Calculated properties

Calculations on Pb$_{2}$ZrTaO$_{6}$ (space group R3m, rhombohedral) with SevenNet-0 (machine-learned potential) yield a unit cell volume (hexagonal axes, 30 atoms) of 432.1 Å³.
Calculations on InAs (space group P63/mmc) with PBE yield a unit cell volume (Z = 2) of 97.29 Å³.
Calculations on Sc2ZrN3 (space group Immm) with r2SCAN yield a volume of the conventional unit cell of 139.0 Å³ and a number of formula units Z of 2.
Calculations on AlN (space group P$\bar{6}$m2, hexagonal) with r2SCAN yield a cell volume V (Z = 1) of 17.56 Å³ and a volume per atom of 8.782 Å³.
With r2SCAN, we obtain for Sc$_{2}$CBi (space group R$\bar{3}$m, rhombohedral) a volume of the conventional unit cell (hexagonal axes) of 226.4 Å³, a number of atoms in the cell of 12 and a volume per atom of 18.87 Å³.
Calculations on BN (space group F-43m) with PBEsol yield a unit cell volume of 46.95 Å³ and a number of atoms in the cell of 8.
With r2SCAN+rVV10, we obtain for Nb$_{4}$In$_{2}$SnB$_{2}$ (space group P$\bar{6}$m2, hexagonal) a volume of the unit cell of 156.7 Å³, a number of atoms in the cell of 9 and a volume per atom of 17.41 Å³.
With MACE-MPA-0 (machine-learned potential), we obtain for AuSbTe2 (space group R-3m) a unit cell volume (hexagonal axes) of 336.8 Å³ and a number of formula units Z of 3.